Simulation summary

HfCu12 [I4/mmm] | r2SCAN | interband part of Im ε(ω) at a photon energy of 3 eV 11 | interband part of Im ε(ω) at a photon energy of 5 eV 4.5
monoclinic ZrAu2Zn6 [C2/m, #12] | r2SCAN | interband part of Im ε(ω) at a photon energy of 0.5 eV 40 | interband part of Im ε(ω) at a photon energy of 0.75 eV 38 | interband part of Im ε(ω) at a photon energy of 1 eV 42 | interband part of Im ε(ω) at a photon energy of 1.25 eV 42 | interband part of Im ε(ω) at a photon energy of 1.5 eV 37 | interband part of Im ε(ω) at a photon energy of 2 eV 28
ThRuHg [Cmcm] | r2SCAN | interband part of Im ε(ω) at a photon energy of 0.5 eV 80 | interband part of Im ε(ω) at a photon energy of 0.75 eV 62 | interband part of Im ε(ω) at a photon energy of 1 eV 55 | interband part of Im ε(ω) at a photon energy of 1.25 eV 45 | interband part of Im ε(ω) at a photon energy of 1.5 eV 31 | interband part of Im ε(ω) at a photon energy of 2 eV 19
Sc3Ir2Zn [P4/mmm] | r2SCAN | interband part of Im ε(ω) at a photon energy of 3 eV 8.5 | interband part of Im ε(ω) at a photon energy of 5 eV 16